First-principles data

| Compound | Functional | Remark | Interlayer binding energy [meV/Å²] | Interlayer distance d [angstrom] | Potential step due to the interface dipole [eV] |
|---|---|---|---|---|---|
| vertical LaOI/PdSe<sub>2</sub> heterostructure of monolayers | r2SCAN+rVV10 | - | 11.4 | 3.51 | -0.113 |
| BiTeBr on InSe | r2SCAN+rVV10 | - | 10.3 | 3.45 | 0.0125 |
| MoSeS on HfS2 | r2SCAN+rVV10 | - | 15.54 | 3.333 | 0.003 |
| HfSe2 on Mo0.5W0.5Te2 | r2SCAN+rVV10 | - | 15.52 | 3.655 | 0.131 |
| vertical Mo<sub>0.5</sub>W<sub>0.5</sub>Se<sub>2</sub>/CdI<sub>2</sub> heterostructure of monolayers | r2SCAN+rVV10 | - | 12.67 | 3.703 | 0.061 |
| vertical BN/PtTeS heterostructure of monolayers | r2SCAN+rVV10 | - | 15.8 | 3.39 | -0.233 |
| vertical MoSi<sub>2</sub>N<sub>4</sub>/PbFI heterostructure of monolayers | r2SCAN+rVV10 | - | 14.10 | 3.559 | -0.01 |
| vertical GaS/SnSb<sub>2</sub>Te<sub>4</sub> heterostructure of monolayers | r2SCAN+rVV10 | - | 13.39 | 3.542 | 0.011 |
| vertical WSeTe/WTeSe heterostructure of monolayers | r2SCAN+rVV10 | - | 17.79 | 3.721 | -0.095 |
| vertical CaI<sub>2</sub>/InSe heterostructure of monolayers | r2SCAN+rVV10 | - | 9.01 | 3.70 | -0.0472 |
| vertical MoTeSe/PtTeS heterostructure of monolayers | r2SCAN+rVV10 | - | 16.73 | 3.33 | -0.225 |
| vertical BiOCl/PtTe<sub>2</sub> heterostructure of monolayers | r2SCAN+rVV10 | unreliable, as it has next to no gap | 12.4 | 3.54 | -0.0258 |
| vertical Mo<sub>0.5</sub>W<sub>0.5</sub>Se<sub>2</sub>/PtSe<sub>2</sub> heterostructure of monolayers | r2SCAN+rVV10 | - | 15.94 | 3.491 | -0.056 |
| vertical ZrSe<sub>2</sub>/MoSeTe heterostructure of monolayers | r2SCAN+rVV10 | unreliable, as it has next to no gap | 15.86 | 3.654 | 0.27 |
| vertical SnSe/SnS<sub>2</sub> heterostructure of monolayers | r2SCAN+rVV10 | unreliable, as it has next to no gap | 18.5 | 3.26 | -0.632 |
| vertical CaI<sub>2</sub>/PtSeS heterostructure of monolayers | r2SCAN+rVV10 | - | 10.3 | 3.59 | -0.132 |